{"compound": "Ba2 Mn1 O3", "space_group": "C2/c", "method": "rigid-ion Morse (force field)", "remark": "not the ground state", "incompressibility [GPa]": 60}
{"compound": "In1 Na3 O3", "space_group": "P-1", "method": "DFT-PBE", "enthalpy of formation [eV atom⁻¹]": -1.40}